formula & symmetry & theory & remark & magnetic moment per formula unit [μB] \\
\hline
magnesium gallium oxide Mg$_3$Ga$_4$O$_9$ & Cmm2, No. 35 & HSE06 & - & 0.00 \\
Pt5Ni3 & Cmm2 & PBE & another spin order may be lower & 4.00 \\
Rb2Hg3Te4 & Pbcn & r2SCAN+rVV10 & - & 0.00 \\
Fe5Pt6Co & Cmmm & r2SCAN & another spin order may be lower & 20.54 \\
Fe$_6$SiGe$_2$ & P$\bar{6}$2m, No. 189 & PBEsol+SOC & - & 11.90 \\
chromium nickel boride CrNi$_3$B$_4$ & Cmc2$_1$, No. 36 & r2SCAN & - & 1.8 \\
niobium iridium boride Nb$_3$IrB$_4$ & Pmmm, No. 47 & LDA & - & 0.00 \\
cesium calcium plutonium chloride Cs$_3$Ca$_2$PuCl$_9$ & P$\bar{3}$m1, No. 164 & r2SCAN+U & - & 6.0 \\
Ba2CoSn & R3m & r2SCAN+rVV10 & another spin order may be lower & 0.98 \\
Bi7V8WO32 & P1 & r2SCAN & - & 0.00 \\
rubidium plutonium chloride Rb$_2$PuCl$_6$ & P$\bar{3}$m1, No. 164 & HSE06 & another spin order may be lower & 4.00 \\
intermetallic CrCu$_8$ & I4/mmm, No. 139 & r2SCAN & another spin order may be lower & 4.28 \\
intermetallic NiPd & Pm$\bar{3}$m, No. 221 & r2SCAN & another spin order may be lower & 1.13 \\
GdBiSO$_2$ & Cm, No. 8 & HSE06 & another spin order may be lower & 7.0 \\
intermetallic RuCo$_4$Ag$_3$ & P1, No. 1 & BEEF-vdW & another spin order may be lower & 7.14 \\
intermetallic Fe$_5$Pt$_2$PdNi$_2$ & Pmmm, No. 47 & PBEsol & another spin order may be lower & 16.41 \\
TiVO$_4$(NO$_3$) & Pmmn, No. 59 & r2SCAN+rVV10 & - & 0.00 \\
Al2SbP & I-42d & r2SCAN & - & 0.00 \\
Tm$_2$O$_2$(O$_2$) & C2/m, No. 12 & r2SCAN & 4f moments left out & 0.00 \\
zirconium nickel antimonide Zr$_3$Ni$_3$Sb$_4$ & I$\bar{4}$3d, No. 220 & HSE06 & - & 0.00 \\
intermetallic CoPt$_2$Cu & P4/mmm, No. 123 & LDA & other calculations of this phase find no net moment & 2.49 \\
CaGeTe$_2$ & P4/mmm, No. 123 & r2SCAN & - & 0.00 \\
Sr$_2$GaSbO$_6$ & P2$_1$/c, No. 14 & PBE & - & 0.00 \\
intermetallic CsTi$_3$Bi$_5$ & P6/mmm, No. 191 & vdW-DF2 & - & 0.00 \\